Computed values

| formula | symmetry | method | remark | energy relative to the composition-weighted average of In2S and Tl2S in their P-3m1 forms [meV atom⁻¹] |
|---|---|---|---|---|
| InTlS | #156 | MS2 | doubtful: it includes the strain energy of another functional's geometry | -14.02 |